Calculations on BiSe2 (C2/m) (at 600 K) with r²SCAN+rVV10 yield a frequency at which the normalised accumulated lattice thermal conductivity reaches 50% of 28 1/cm and a frequency at which the normalised accumulated lattice thermal conductivity reaches 90% of 89 1/cm.
With DFT (r2SCAN), we obtain for Al2Au2Pd3 (C2/m, no. 12) a Pd 4d orbital occupancy per atom of 9.4, a DOS-weighted average of E − E_F over occupied Pd 4d states of -3.06 eV, an Au 5d orbital occupancy per atom of 9.6, a DOS-weighted average of E − E_F over occupied Au 5d states of -5.09 eV, an Al 3p orbital occupancy per atom of 2.2 and a DOS-weighted average of E − E_F over occupied Al 3p states of -4.15 eV.
Calculations on CuHfNi2 (I4/mmm, no. 139) with DFT (r2SCAN) yield a Hf 5d orbital occupancy per atom of 3.3, a DOS-weighted average of E − E_F over occupied Hf 5d states of -3.03 eV, a Ni 3d orbital occupancy per atom of 8.9, a DOS-weighted average of E − E_F over occupied Ni 3d states of -2.04 eV, a Cu 3d orbital occupancy per atom of 9.7 and a DOS-weighted average of E − E_F over occupied Cu 3d states of -3.52 eV.
Calculations on NiSiZn (Imma, no. 74) with DFT (r2SCAN) yield an enthalpy of formation of -0.15 eV/atom.